Computed values

According to GGA-PBEsol, monoclinic Sn4Hg2S3Te3 [Pm] (P = 2 GPa) (remark: doubtful: the gap is so narrow that the bands may be inverted) has a conduction-band effective mass of 0.15 mₑ. At the DFT-LDA level, CuSiAsS [R3m] (remark: doubtful: the gap is so narrow that the bands may be inverted) shows a conduction-band effective mass of 0.23 mₑ. At the GGA-PBEsol level, trigonal Ba3SrNb2O9 (barium strontium niobium oxide) [P-3m1] ([0001]–[11-20] shear strain: +2.25%) (remark: doubtful: the result may have an error that comes from the set-up or the analysis) shows a conduction-band effective mass of 0.78 mₑ. At the r2SCAN+U level, monoclinic MnNbVO6 (manganese niobium vanadium oxide) [P21/m] shows a conduction-band effective mass of 9.50 mₑ.